| compound | space group | system | method | result |
|---|---|---|---|---|
| BiSb3Te6 | R-3m | Te on Bi's site | HSE06 hybrid DFT | transition level above valence band (+1/0) 0.41 eV; transition level below conduction band (+1/0) 0.12 eV |
| Ba$_2$HN | R$\bar{3}$m | $\mathrm{Si_{N}}$ | HSE06 hybrid DFT | transition level above valence band (+3/+2) 1.06 eV; transition level below conduction band (+3/+2) 0.93 eV |